With DFT (r2SCAN), we obtain for Cd4S2TeSe (space group #119) a unit cell volume of 367.6 Å³, a number of atoms in the cell of 16 and a volume per atom of 22.97 Å³.
With PET-OMat-S (machine-learned potential), we obtain for Al8CuRhPtCo (space group #65) a cell volume (Z = 2) of 397.2 Å³ and a volume per atom of 16.55 Å³.
With r2SCAN0, we obtain for alpha-V2Zn3O8 a volume of the conventional unit cell (52 atoms) of 567.3 Å³.
With DFT (PBE), we obtain for ScTi2B6 (space group R-3m) a cell volume (hexagonal axes, 27 atoms) of 243.7 Å³ and a volume per atom of 9.027 Å³.
Calculations on NiPtPdRu (space group #47) with DFT (PBEsol) yield a conventional cell volume (4 atoms) of 53.53 Å³.
With hybrid DFT (HSE06), we obtain for HgBO2 (space group #5) a cell volume (Z = 4) of 286.2 Å³.
Calculations on LuSc3N4 (space group R-3m) with DFT (r2SCAN) yield a cell volume V (hexagonal axes, Z = 3) of 284.4 Å³ and a volume per atom of 11.85 Å³.
With hybrid DFT (HSE06), we obtain for Cd2NaKSb2 (space group #164) a volume of the conventional unit cell of 184.1 Å³ and a number of atoms in the cell of 6.